Calculated properties

Calculations on CaTiSeO6 (P-31c) with vdW-DF-cx+U (remark: doubtful: it includes the strain energy of another functional's geometry) yield an energy relative to the P312 order of -3.680 meV/atom.